DFT results

Mo8TaTi3 in Immm by DFT-PBEsol → DOS within ~0.4 eV of EF 0.754 states/eV per atom
PtIrFe6Ti8 in I4/mmm, -2% biaxial strain in the (110) plane by DFT (r2SCAN) → DOS within ~0.4 eV of EF 0.760 states/eV per atom, energy relative to the unstrained structure 12.65 meV/atom, mean biaxial stress (tension positive) -7.258 GPa
PtTe5 in P2/m by DFT (r2SCAN) → DOS within ~0.4 eV of EF 0.279 states/eV per atom
In2Cu9Mg in C2/m, neutral C interstitial, 36-atom cell by r²SCAN-L → DOS within ~0.4 eV of EF 0.338 states/eV per atom
Ru2CrV in P4/mmm by DFT-PBEsol → DOS within ~0.4 eV of EF 1.229 states/eV per atom, electron spin polarization in an energy window around EF 44.44 %, highest Γ-point phonon frequency of the simulation cell 270.2 1/cm, largest atomic spin magnetic moment 2.080 Bohr magnetons
Al3Ni2Ti in P4/mmm by TASK → DOS within ~0.4 eV of EF 0.471 states/eV per atom
Al3Ti4 in Cmmm by DFT-PBEsol → DOS within ~0.4 eV of EF 0.689 states/eV per atom
Ti3C2O in C2/m, neutral C vacancy (site 3 of 3), 36-atom cell by hybrid DFT (HSE06) → DOS within ~0.4 eV of EF 0.294 states/eV per atom
Zr2Y3N4 in P-3m1 by optB88-vdW → DOS within ~0.4 eV of EF 0.405 states/eV per atom
Sn8TiHf3 in P422 by DFT (r2SCAN) → DOS within ~0.4 eV of EF 0.490 states/eV per atom, highest Γ-point phonon frequency of the simulation cell 236.4 1/cm
Ru3Ti2Sc in P4/mmm by DFT (r2SCAN) → DOS within ~0.4 eV of EF 0.367 states/eV per atom
MnCo in Pm-3m by revTPSS → DOS within ~0.4 eV of EF 0.792 states/eV per atom, electron spin polarization in an energy window around EF 75.83 %, largest atomic spin magnetic moment 2.902 Bohr magnetons